Calculated properties

Calculations on K2NaNbSe4 [I-42m, No. 121] with SevenNet-0 (machine-learned potential) yield a lowest zone-center optical phonon frequency (negative if imaginary) of 46.14 cm^-1.

Calculations on TiW2C2 [Immm, No. 71] with r2SCAN yield a cell volume per atom of 12 Å3/atom.